Calculated properties

NbGe2 in P6222
functional: r2SCAN
room-temperature resistivity: 57.0 micro-ohm cm
experiment: resistivity 67 μΩ cm (hexagonal)

Nb3Ru5B2 in P4/mbm
functional: r2SCAN
room-temperature resistivity: 100.0 micro-ohm cm

B2 YAu in Pm-3m
functional: r2SCAN
room-temperature resistivity: 28.0 micro-ohm cm

MnCu3 in I4/mmm
functional: PBEsol
room-temperature resistivity: 4.0 micro-ohm cm

ScNi2Si3 in I4/mmm
functional: PBEsol
room-temperature resistivity: 24.8 micro-ohm cm

FeB-type HfSi
functional: r2SCAN
room-temperature resistivity: 18.0 micro-ohm cm

YNi4In in F-43m
functional: r2SCAN
room-temperature resistivity: 25.0 micro-ohm cm

Gd2B3C2 in Cmmm
functional: PBEsol
room-temperature resistivity: 33.0 micro-ohm cm

MoP in I41md
functional: r2SCAN
room-temperature resistivity: 28.0 micro-ohm cm

Ta4CuGa in I422
functional: r2SCAN
room-temperature resistivity: 61.5 micro-ohm cm

spinel CuRh2S4
functional: r2SCAN
room-temperature resistivity: 210.0 micro-ohm cm
experiment: resistivity 1585 μΩ cm (spinel, 298 K)

LaIrGaN in P4/nmm, keeping the LaPtGaN lattice
functional: r2SCAN
room-temperature resistivity: 69.8 micro-ohm cm